Within r2SCANh, the thulium zinc sulfide Tm2ZnS4 (Pnma) (on the r2SCAN structure) (remark: 4f levels left out) is found to have a calculated direct band gap of 3.39 eV. When it is measured, the band gap is 3.6 eV (olivine type).

Within DFT (r2SCAN), the sodium nickel chromium selenide Na4NiCr3Se8 (R-3m) is found to have a magnetic polarization J of 0.29 T and a spin polarization at the Fermi level of -84 %.

An O vacancy defect in bismuth tungsten oxide Bi2W2O9 (Pbcn) (site 8d at 0.25 0.01 0.41, in the growth that favours it most) was studied in r2SCAN with HSE06 band edges (remark: further charges may be stable), where its defect formation energy at the valence band maximum (q = +2) equals -4.08 eV, its defect formation energy at the valence band maximum (q = +1) equals -1.04 eV and its defect formation energy at the valence band maximum (q = 0) equals 1.53 eV.

the strontium palladium silicide Sr2PdSi2 (C2/m) was studied in DFT (r2SCAN), where its atomic volume equals 25.1 A^3/atom.

Within DFT (r2SCAN), Rb4LiAg3F12 (Im-3m) is found to have a distance to the convex hull of 1 meV/atom, a cohesive energy of the solid of 3.40 eV atom⁻¹ and a ρ of 4.73 g/cm³.

FeCo15Ni4 intermetallic (P4/mmm) (at 2.5 GPa) was studied in DFT (r2SCAN), where its total magnetic moment per atom equals 1.64 μB per atom.

Within DFT (r2SCAN), Ti4GaC2Sb (P-6m2) is found to have a hyperbolic bandwidth of 0.00 eV and an average interband contribution to Im(ε) in the 800–2500 nm range of 40.

C2CdSiZr4 (P-6m2) was studied in SCAN+rVV10, where its density of states within about 0.2 eV of the Fermi energy equals 0.457 states/eV per atom.

Mobile electrons in Li3Zn2Sn4 intermetallic (P6_3/mmc) was studied in HSE06+SOC, where its Seebeck coefficient at room temperature and a carrier concentration of 1e+21 cm⁻³ equals 6 μV K⁻¹.

Within the study of a defect (r2SCAN, against HSE06's band edges), Be incorporated on the In sublattice in wurtzite InP is found to have a ΔH_f of the defect at E_F = E_VBM + E_g/2 in its most favorable growth limit of 0.61 eV.

Within r2SCAN+U and HSE06, the bismuth iron fluoride Bi2FeF8 (C2/m) is found to have an electronic contribution to the dielectric constant of 2.85, an ε_ionic of 15.5, a RI of 1.69, an optical anisotropy Δn of 0.029, a below-bandgap Fresnel reflectance of 0.065 and an electronic polarisability of 14.6 Å³ per formula unit.

Within a learned potential, on a structure that the potential relaxed and DFT didn't, AlB2Co4FeSc2 (P4/mbm) is found to have a volume after relaxation with a machine-learning interatomic potential instead of DFT of 11.17 A^3/atom, a MLFF formation energy E_form of the MLFF-optimised structure without DFT re-optimisation of -0.527 eV atom⁻¹ and a ΔE_MLIP vs. competing phases (MLIP-relaxed, not DFT-relaxed) of 16 meV/atom.